Simulation summary

- Cs2PdI6 in Fm-3m: r2SCAN+rVV10 unit cell volume 1439 Å³, number of formula units Z 4
- Ca4Pt in P2/m: DFT (PBEsol) unit cell volume 176.5 Å³, number of atoms in the cell 5
- ZnMg<sub>3</sub>Si<sub>2</sub>S<sub>8</sub> in R-3m: DFT (r2SCAN) unit cell volume (hexagonal axes) 778.3 Å³, number of formula units Z 3
- Li<sub>4</sub>W<sub>5</sub>Ta in Cmmm: DFT (r2SCAN) unit cell volume (Z = 2) 319.6 Å³
- Al<sub>5</sub>CuTaW in P4/mmm: DFT (PBEsol) unit cell volume 118.9 Å³, number of atoms in the cell 8
- Sn2AgTmTe4 in Cmmm, no. 65: DFT (r2SCAN) unit cell volume (Z = 2) 487.2 Å³, volume per atom 30.45 Å³
- GaHf<sub>4</sub>P in I422: WC unit cell volume 219.7 Å³, number of atoms in the cell 12
- CoPd<sub>2</sub>Hf in P4/mmm: DFT-LDA unit cell volume 56.31 Å³, number of formula units Z 1, volume per atom 14.08 Å³
- Sc6SiSe5 in C2/m: DFT (r2SCAN) unit cell volume 492.2 Å³, number of formula units Z 2
- SnTi<sub>3</sub>Na<sub>8</sub>O<sub>12</sub> in C2: DFT (PBEsol) unit cell volume (Z = 2) 539.4 Å³
- copper gallium oxide (CuGaO<sub>2</sub>) in P3m1: PBE+D3(BJ) unit cell volume (Z = 3) 141.1 Å³, volume per atom 11.76 Å³
- InPd<sub>2</sub>Pt in P4/mmm: DFT-LDA unit cell volume (Z = 1) 61.25 Å³
- ZnCdO<sub>2</sub> in Cm: WC unit cell volume 328.4 Å³, number of atoms in the cell 24
- TiRb<sub>2</sub>Br<sub>4</sub>Cl<sub>2</sub> in I4/mmm: DFT (PBEsol) unit cell volume (Z = 2) 540.2 Å³
- TiTaAl6 in P4/mmm: DFT (PBE) unit cell volume (8 atoms) 127.8 Å³
- MnLiKCl<sub>6</sub> in P312: HISS unit cell volume (Z = 1) 238.5 Å³
- lanthanum oxyiodide (LaOI) in P4/nmm: DFT (PBE) unit cell volume 175.5 Å³, number of formula units Z 2
- MgZn3TeS3 in Cmc21: r2SCAN+rVV10 unit cell volume 711.4 Å³, number of atoms in the cell 32, volume per atom 22.23 Å³
- Ni<sub>9</sub>Mn<sub>2</sub>Nb in P4/mmm: DFT (r2SCAN) unit cell volume 138.0 Å³, number of atoms in the cell 12, volume per atom 11.50 Å³
- TiAl<sub>2</sub> in Fm-3m: EAM (force field) unit cell volume (Z = 4) 252.3 Å³
- ZnCuPt<sub>2</sub> in P4/mmm: DFT (r2SCAN) unit cell volume (Z = 1) 55.20 Å³
- CaNb2WSe6 in P-62m: DFT (r2SCAN) unit cell volume (Z = 1) 234.0 Å³
- Sr2CuSbO6 in I4/m: DFT (r2SCAN) unit cell volume (Z = 2) 244.2 Å³
- Nb<sub>3</sub>TaN<sub>4</sub> in C2/m: DFT (PBEsol) unit cell volume (16 atoms) 168.5 Å³